Computed values

| Formula | Symmetry | Case | Method | Remark | Result | measured |
|---|---|---|---|---|---|---|
| monoclinic SnIn2Ba | P21/m | - | r²SCAN | - | smallest indium–indium separation d_min 2.83 Å; distance between the nearest indium and tin atoms 2.89 Å; distance between the nearest barium and indium atoms 3.57 Å | - |
| monoclinic ScSbO3 | C2/c | - | HSE | - | theoretical electronic band gap 4.12 eV | - |
| cubic potassium calcium chloride (KCaCl3) | Pm-3m | - | r2SCAN+rVV10 | - | energy above the convex hull 67 meV per atom; cohesive energy (E_coh) 3.98 eV per atom; density 2.05 g cm⁻³ | KCaCl3 (chlorocalcite (orthorhombic), Pnma): density 2.16 g/cm³ |
| orthorhombic RuCu2O3 | Pnna | - | r²SCAN | - | highest magnetic moment on any atom 0.88 μB; magnetization 0.00 T; Fermi-level spin polarization magnitude 0.00 %; energy of the lowest non-ferromagnetic order relative to the ferromagnetic state -15 meV per magnetic atom | - |
| hexagonal Zn3Cu2La | P6/mmm | - | r²SCAN | - | hyperbolic spectral bandwidth Δ(ħω) 0.00 eV; average interband dielectric loss factor ε″ over the 800–2500 nm band 43 | - |
| orthorhombic CaSrSi2 | Pmc21 | - | r²SCAN | - | Sr-site Vzz 3.61 ×10²¹ V/m²; Sr quadrupolar asymmetry parameter ηQ 0.19; abs(CQ) for Sr 26.6 MHz; frequency of the uppermost Sr NQR line 4.42 MHz; Ca-site Vzz 2.02 ×10²¹ V/m²; Ca quadrupolar asymmetry parameter ηQ 0.19 | - |
| Sn2TeAt2 | R-3m | - | r2SCAN+rVV10 shifted to the HSE06 gap | - | ordinary refractive index at 589 nm 5.85; refractive index nc at 589 nm 4.66 | - |
| tetragonal MoTaN | P4/nmm | - | PBEsol+DMFT at 600 K | - | magnetic-ion contribution to the states at the poorer edge of the DMFT gap (0 if there is no gap or a wide band sets it) 0.00 % | - |
| zinc blende GeSi | - | neutral vacancy on the Ge sublattice, Ge-rich chemical potentials | r²SCAN | ends as Si on Ge's site beside a vacancy of Si | energy of formation 3.35 eV | - |
| tetragonal InZr8 | I4/mmm | - | r²SCAN | - | theoretical electronic band gap 0.00 eV | - |
| orthorhombic UNiRbSe3 | Cmcm | - | r2SCAN+rVV10 | - | average Bader volume of Rb 27.1 Å³; average Bader volume of Ni 14.3 Å³; average Bader volume of U 20.1 Å³; average Bader volume of Se 32.7 Å³ | - |
| monoclinic Zn2IrLa8 | C2/m | 193Ir Mössbauer spectrum | r²SCAN | - | Ir Mössbauer shift δ (w.r.t. Ir metal) 2.45 mm/s | - |
| tetragonal In2AuY | I4/mmm | - | r²SCAN | - | Y-site Vzz 0.33 ×10²¹ V/m²; Y quadrupolar asymmetry parameter ηQ 0.00 | - |
| tetragonal Cu3SiO4 | I-42m | - | r2SCAN+U | - | theoretical lowest direct bandgap 0.41 eV | - |
| orthorhombic CuY2KS4 | Cmcm | - | r2SCAN+SOC | The undoped crystal's own electrons and holes change the coefficient by 10 μV/K or more up to 10¹⁸ per cm³ at 900 K, and the second set's often at heavier doping and lower temperature too. Those values hang on the gap, and on giving electrons and holes the same relaxation time. r2SCAN usually makes a gap too narrow | a-axis Seebeck coefficient αa (undoped, T = 600 K) -347 μV K⁻¹; a-axis Seebeck coefficient αa (undoped, T = 900 K) -316 μV K⁻¹; intrinsic Sbb(600 K) -1011 μV K⁻¹; intrinsic Sbb(900 K) -749 μV K⁻¹ | - |
| hexagonal Sc2Ba3TeO9 | P63mc | - | r²SCAN | - | K/G 2.24; longitudinal sound velocity vL 5.58 km/s; transverse wave speed cT 2.95 km/s; mean acoustic wave velocity 3.30 km/s; characteristic Debye temperature Θ 402 K; minimum phonon thermal conductivity 1.1 W/mK | - |